First-principles data

Within r2SCAN+SOC, Hf2TlC MAX phase (remark: The undoped crystal's own electrons and holes change the coefficient by 10 μV/K or more up to 10²¹ per cm³ at 300 K, up to 10²¹ at 600 K and up to 10²¹ at 900 K, and the second set's often at heavier doping and lower temperature too. Those values hang on the overlap, and on giving electrons and holes the same relaxation time. r2SCAN can close a real gap. HSE06 gives these bands no gap) is found to have a thermopower S (undoped, T = 300 K) of 7 uV/K, a thermopower S (undoped, T = 600 K) of 12 uV/K and a thermopower S (undoped, T = 900 K) of 16 uV/K. Within GGA-PBEsol, HfZrCSe (space group P63mc) (on the lattice of HfZrCS) is found to have a room-temperature resistivity of 11.0 μΩ·cm. Within r2SCAN+rVV10, trigonal C8HF7N2 (space group P3_2, #145) is found to have an electron effective mass m* of 11.00 m_e. TaSe2/1L SnS was studied in r2SCAN+rVV10 with HSE06 band edges (remark: this method failed a lab check: a barrier's change between two contacts, against spectra), where its Schottky barrier to the conduction band equals 1.879 eV and its Schottky barrier to the valence band equals 0.259 eV. NaBr(100) deposited on NaF(100) was studied in r2SCAN+rVV10, where its ideal work of separation equals 0.221 J m⁻², its shortest film–substrate distance equals 2.43 Å and its interface dipole equals 0.548 eV. monoclinic Gd2CoSi2 (space group C2/m, #12) was studied in r²SCAN, where its L* equals 73, its a* value equals -1, its color parameter b* equals 3 and its CIELAB chroma C* equals 3. Within r²SCAN, rhombohedral Tl2Sr(SeO4)2 (space group R-3m, #166) is found to have a B/G ratio of 4.14, a longitudinal speed of sound of 2.83 km s⁻¹, a shear wave velocity of 1.21 km s⁻¹, a Debye sound velocity vD of 1.36 km s⁻¹, a Debye temp. of 160 K and a minimal lattice thermal conductivity (k_min) of 0.45 W m-1 K-1. SrYMg4Co2 (space group Amm2) was studied in r²SCAN, where its calculated electronic band gap equals 0.00 eV. cubic TaMn3C (space group Pm-3m, #221) was studied in r²SCAN, where its mean atomic volume equals 11.4 Å^3/atom. hafnon (HfSiO4) (-2% biaxial strain parallel to (110)) was studied in HSE, where its lowest optical phonon frequency at Γ (imaginary shown as negative) equals 136.9 1/cm. trigonal ScAl5N6 (space group P31m, #157) was studied in PET-OMAD-S+D3(BJ) (machine-learned potential), where its compression modulus equals 193 GPa. Within r2SCAN+rVV10, monoclinic AmSe2Cl2 (space group C2/m, #12) is found to have a density of states at the Fermi energy including spin-orbit interaction of 0.60 per eV per atom. Ru(0001) deposited on cubic CdS(111)A was studied in r2SCAN+rVV10 (remark: this method failed a lab check: work of separation), where its ideal work of separation equals 1.98 J m⁻². Within r2SCAN+U, trigonal TlCeMgBr6 (space group P-31c, #163) is found to have a magnetic moment of 0.11 μB/atom. Within r²SCAN, monoclinic Y2Co2Ru (space group C2/c, #15) is found to have a Vzz(Y) of 6.46 ×10²¹ V/m², a (Vxx − Vyy)/Vzz at the Y site of 0.69, a Vzz(Co) of 2.42 ×10²¹ V/m², a (Vxx − Vyy)/Vzz at the Co site of 0.83, an unsigned quadrupole coupling constant (QCC) of Co of 24.5 MHz and a Co NQR frequency ν_NQR (highest line) of 4.87 MHz. Within r²SCAN, tetragonal Ca2PdPt3Ge4 (space group P-4m2, #115) is found to have a ρλ along the worst axis of 51.8 ×10⁻¹⁶ Ω m².